DFT results

At the r²SCAN level, Mg14AlSi [P-6m2] shows a volume of the unit cell of 340.3 Å³, a number of formula units Z of 1 and a volume per atom of 21.27 Å³.
At the r²SCAN level, CuIn3As2Se2 [P-4m2] shows a volume of the unit cell (Z = 1) of 212.4 Å³.